Simulation summary

Compound & Symmetry & System & Functional & Result \\
\hline
ScGe2 & Cmcm & +2% biaxial strain in the (001) plane, other dimensions held & PET-OMat-S (machine-learned potential) & energy relative to the unstrained structure 7.597 meV/atom; mean biaxial stress (tension positive) 3.137 GPa \\
NaAg$_3$HfS$_4$ & No. 215 & [001]–[110] shear strain: +1.12% & MACE-MPA-0+D3(BJ) (machine-learned potential) & energy relative to the unstrained structure 0.093 meV/atom; τ$_{shear}$ 0.108 GPa \\
CdZnSi$_2$As$_4$ & No. 82 & under biaxial strain of -1% in the (100) plane & PET-MAD-S 1.6 (machine-learned potential) & energy relative to the unstrained structure 1.497 meV/atom; mean biaxial stress (tension positive) -1.062 GPa \\
MgTiAg$_4$ & No. 65 & uniaxial strain ∥ [100]: -1.5% & MACE-MPA-0 (machine-learned potential) & energy relative to the unstrained structure 1.802 meV/atom; uniaxial tensile stress (negative in compression) -2.138 GPa \\